* tetragonal Co5MnTi2B2 [P4/mbm, #127]: r2SCAN energy above hull 32 meV/atom, cohesive energy 5.32 eV/atom, states at Fermi level 0.32 per eV per atom, unenhanced Sommerfeld coefficient 7.6 mJ/(mol K²), density 7.39 g/cm³
* cubic MoHf3N [Pm-3m, #221]: PBEsol+DMFT electronic heat capacity coefficient γ 6.450 mJ/(mol K²)
* orthorhombic Pd3Sr2AsP2 [Immm, #71]: r2SCAN energy above hull 2 meV/atom, cohesive energy 4.18 eV/atom, states at Fermi level 0.30 per eV per atom, unenhanced Sommerfeld coefficient 5.76 mJ/(mol K²), density 6.63 g/cm³
* LaCuO3 [R-3c], +1% biaxial strain in the (0001) plane, other dimensions held: PBEsol+DMFT electronic heat capacity coefficient γ 3.815 mJ/(mol K²)